DFT (PBE) run on Mn2HgO4 (C2/c) finished: total spin moment = 0.00 μB per formula unit
r2SCAN meta-GGA run on InTeS2 (R-3m) finished: total spin moment = 0.00 μB per formula unit
r2SCAN meta-GGA run on BeNaP (P4/nmm) finished: total spin moment = 0.00 μB per formula unit
r2SCAN+rVV10 run on CsMgAs (P4/nmm) finished: total spin moment = 0.00 μB per formula unit
PBE0 run on europium hydride chloride (P4/nmm) finished: total spin moment = 7.00 μB per formula unit
r2SCAN meta-GGA run on InZn2Ca6 (Immm) finished: total spin moment = 0.08 μB per formula unit
r2SCAN meta-GGA run on BiY3OF10 (Pm) finished: total spin moment = 0.00 μB per formula unit
r2SCAN+rVV10 run on Mo2WMgSe6 (P1) finished: total spin moment = 0.00 μB per formula unit
r2SCAN meta-GGA run on SnIr2Ti3O (Fd-3m) finished: total spin moment = 0.00 μB per formula unit
r2SCAN meta-GGA run on In4Ba (I4/mmm) finished: total spin moment = 0.00 μB per formula unit
DFT (PBEsol) run on Pb3CoSc3Ge2 (P-62m) finished: total spin moment = 0.45 μB per formula unit
DFT (PBEsol) run on TiScN2 (R-3m) finished: total spin moment = 0.00 μB per formula unit